Calculated properties

crystal; space group; system; functional; result
Ir1 La6 Se5; C2/m, No. 12; -; r2SCAN+rVV10; elastic constant (C44) 35.7 GPa
F7 Mn1 Rb1 Zr1; Cmcm, No. 63; -; r2SCAN+U; "elastic constant (C44) 19.5 GPa; elastic constant (C55) 17.3 GPa; elastic constant (C66) 24.5 GPa"
MgGe2O5; P-1; -; DFT-r2SCAN; "energy above hull 33 meV/atom; cohesive energy 5.08 eV/atom; density 5.11 g/cm³"
Ga4BP5; R3m; (11-20) surface, 5.6 Å film; rMS-RPBEl; surface ionization energy 4.96 eV